We ran r2SCAN+rVV10 on amorphous In59Al33Si8 oxide (remark: a learned potential made the glass) and found that its κ_min (Cahill-Pohl, 300 K) is 1.0 W/(m·K), its Cahill-Pohl minimum thermal conductivity at high temperature is 1.2 W/(m·K), its v_L is 5.56 km s⁻¹ and its transverse sound velocity is 2.86 km s⁻¹.
We ran r2SCAN+rVV10 on Al2TiO5 glass (remark: a learned potential made the glass) and found that its κ_min (Cahill-Pohl, 300 K) is 1.3 W/(m·K), its Cahill-Pohl minimum thermal conductivity at high temperature is 1.7 W/(m·K), its v_L is 7.43 km s⁻¹ and its transverse sound velocity is 3.91 km s⁻¹.
When Ti14.9Ta12.6Ba5.6O66.9 glass is calculated with r2SCAN+rVV10 (remark: a learned potential made the glass), the κ_min (Cahill-Pohl, 300 K) is 0.79 W/(m·K), the Cahill-Pohl minimum thermal conductivity at high temperature is 0.86 W/(m·K), the v_L is 4.26 km s⁻¹ and the transverse sound velocity is 2.28 km s⁻¹.
We ran r2SCAN+rVV10 on Si26.1Al10.3Ba3.2O39.9N20.6 glass (remark: a learned potential made the glass) and found that its κ_min (Cahill-Pohl, 300 K) is 1.2 W/(m·K), its Cahill-Pohl minimum thermal conductivity at high temperature is 1.5 W/(m·K), its v_L is 6.86 km s⁻¹ and its transverse sound velocity is 3.91 km s⁻¹.
We ran r2SCAN+rVV10 on amorphous C64H36 at 2.627 g/cm³ (remark: a learned potential made the glass; the glass is under strong stress) and found that its κ_min (Cahill-Pohl, 300 K) is 2.0 W/(m·K), its Cahill-Pohl minimum thermal conductivity at high temperature is 5.8 W/(m·K), its v_L is 14.3 km s⁻¹ and its transverse sound velocity is 8.35 km s⁻¹.
We ran r2SCAN+rVV10 on Zn25.5Ga10.9W5.4O58.2 glass (remark: a learned potential made the glass) and found that its κ_min (Cahill-Pohl, 300 K) is 0.85 W/(m·K), its Cahill-Pohl minimum thermal conductivity at high temperature is 0.93 W/(m·K), its v_L is 4.39 km s⁻¹ and its transverse sound velocity is 2.31 km s⁻¹.
We ran r2SCAN+rVV10 on Si25.8Y11.6O50.1N12.5 glass (remark: a learned potential made the glass) and found that its κ_min (Cahill-Pohl, 300 K) is 1.1 W/(m·K), its Cahill-Pohl minimum thermal conductivity at high temperature is 1.4 W/(m·K), its v_L is 6.38 km s⁻¹ and its transverse sound velocity is 3.53 km s⁻¹.
When amorphous Al39Zn35In26 oxide is calculated with r2SCAN+rVV10 (remark: a learned potential made the glass), the κ_min (Cahill-Pohl, 300 K) is 1.1 W/(m·K), the Cahill-Pohl minimum thermal conductivity at high temperature is 1.3 W/(m·K), the v_L is 5.80 km s⁻¹ and the transverse sound velocity is 2.95 km s⁻¹.
When Si21K11.4P5.7O61.9 glass is calculated with r2SCAN+rVV10 (remark: a learned potential made the glass), the κ_min (Cahill-Pohl, 300 K) is 0.79 W/(m·K), the Cahill-Pohl minimum thermal conductivity at high temperature is 0.85 W/(m·K), the v_L is 4.43 km s⁻¹ and the transverse sound velocity is 2.55 km s⁻¹.
When melt-quenched amorphous AlSrLaOxNy (Al:Sr:La = 75:15:10, O:N = 64:36) is calculated with r2SCAN+rVV10 (remark: a learned potential made the glass), the κ_min (Cahill-Pohl, 300 K) is 1.2 W/(m·K), the Cahill-Pohl minimum thermal conductivity at high temperature is 1.4 W/(m·K), the v_L is 6.79 km s⁻¹ and the transverse sound velocity is 3.73 km s⁻¹.
We ran r2SCAN+rVV10 on antimony-tellurium-selenium glass (57 at.% Sb, 28 at.% Te and 15 at.% Se) (remark: a learned potential made the glass; its conductivities tend to be high) and found that its κ_min (Cahill-Pohl, 300 K) is 0.26 W/(m·K), its Cahill-Pohl minimum thermal conductivity at high temperature is 0.27 W/(m·K), its v_L is 2.34 km s⁻¹ and its transverse sound velocity is 1.29 km s⁻¹.
When In15.8Ga12.2Zn7.7Sn4.9O59.4 glass is calculated with r2SCAN+rVV10 (remark: a learned potential made the glass), the κ_min (Cahill-Pohl, 300 K) is 0.93 W/(m·K), the Cahill-Pohl minimum thermal conductivity at high temperature is 1.0 W/(m·K), the v_L is 4.99 km s⁻¹ and the transverse sound velocity is 2.57 km s⁻¹.
When SiN:H glass (68 at.% Si, 12 at.% N and 20 at.% H, ρ = 2.341 g/cm³) is calculated with r2SCAN+rVV10 (remark: a learned potential made the glass), the κ_min (Cahill-Pohl, 300 K) is 1.2 W/(m·K), the Cahill-Pohl minimum thermal conductivity at high temperature is 1.5 W/(m·K), the v_L is 7.56 km s⁻¹ and the transverse sound velocity is 4.30 km s⁻¹.
We ran r2SCAN+rVV10 on Si23B8Zn5.5O63.5 glass (remark: a learned potential made the glass) and found that its κ_min (Cahill-Pohl, 300 K) is 0.96 W/(m·K), its Cahill-Pohl minimum thermal conductivity at high temperature is 1.1 W/(m·K), its v_L is 5.18 km s⁻¹ and its transverse sound velocity is 2.99 km s⁻¹.
When Al16Ti12Si6.2La2.2O63.6 glass is calculated with r2SCAN+rVV10 (remark: a learned potential made the glass), the κ_min (Cahill-Pohl, 300 K) is 1.2 W/(m·K), the Cahill-Pohl minimum thermal conductivity at high temperature is 1.5 W/(m·K), the v_L is 6.44 km s⁻¹ and the transverse sound velocity is 3.57 km s⁻¹.
When Si28.4Al7.6O55.7N8.3 glass is calculated with r2SCAN+rVV10 (remark: a learned potential made the glass; the cells have voids), the κ_min (Cahill-Pohl, 300 K) is 1.2 W/(m·K), the Cahill-Pohl minimum thermal conductivity at high temperature is 1.4 W/(m·K), the v_L is 6.82 km s⁻¹ and the transverse sound velocity is 3.93 km s⁻¹.